Calculated properties

* tetragonal barium titanate (#99), v_{Ti}, in the growth environment that most promotes this defect: r2SCAN with HSE06 band edges (remark: By its imaginary polar vibration the perfect crystal would distort at 0 K, and these numbers are for the undistorted form) E_form (E_F at midgap) 1.71 eV
* Ag2GaS3 (#9): r2SCAN plasma frequency 2.05 eV, RMS Fermi velocity 2.34 ×10⁵ m/s, product of electrical resistivity ρ and carrier mean free path λ 29.9 ×10⁻¹⁶ Ω m², minimum unscreened plasma frequency 1.75 eV, maximum Drude plasma frequency 2.42 eV, resistivity scaling figure of merit ρλ for the best axis 20.8 ×10⁻¹⁶ Ω m²